Simulation summary

At the r2SCAN+rVV10 with HSE06 band edges level, face-centered cubic Au(110) on a rhombohedral ZnPtF₆(123̄2) substrate (remark: this method failed a lab check: a barrier's change between two metals on one substrate) shows an electron injection barrier of 0.705 eV and a hole injection barrier of 3.56 eV.
According to r2SCAN+rVV10 with HSE06 band edges, P4/mmm CoPt(100) on Pn-3m Ag2O(110) (remark: this method failed a lab check: a barrier's change between two metals on one substrate) has an electron injection barrier of 0.06 eV and a hole injection barrier of 0.97 eV.
At the r2SCAN+rVV10 with HSE06 band edges level, face-centered cubic Au(110) on an orthorhombic Al₂TiO₅(011) substrate, lattice match 2 (remark: this method failed a lab check: a barrier's change between two metals on one substrate) shows an electron injection barrier of 1.33 eV and a hole injection barrier of 3.39 eV.
At the r2SCAN+rVV10 with HSE06 band edges level, a W(111) contact to 1L-α-In₂Se₃ (tetrahedral In down) (remark: the sheet didn't stay whole; this method failed a lab check: a barrier's change between two contacts, against spectra) shows an electron injection barrier of 0.42 eV and a hole injection barrier of 1.118 eV.
At the r2SCAN with HSE06 band edges level, the LaSi/SiGe(001) contact shows an electron injection barrier of 0.436 eV and a hole injection barrier of 0.598 eV.
According to r2SCAN with HSE06 band edges, VNi2 on 6H-SiC(0001) (remark: this method failed its lab check) has an electron injection barrier of 1.04 eV and a hole injection barrier of 1.87 eV.
According to r2SCAN with hybrid band edges, amorphous B0.9Ba0.1O1.24N0.14 on Ga2AsSb (remark: a learned potential made the glass; this method failed its lab check) has a conduction band offset (insulator minus the semiconductor) of 3.363 eV and a valence band offset (barrier for holes from the semiconductor into the insulator) of 4.351 eV.
At the r2SCAN with HSE06 band edges level, the Ir/Ge(001) contact shows an electron injection barrier of 0.749 eV and a hole injection barrier of -0.0959 eV. As measured, Ir on Ge has a Schottky barrier for electrons of 0.42 eV (300 K, n-type, highest reported value).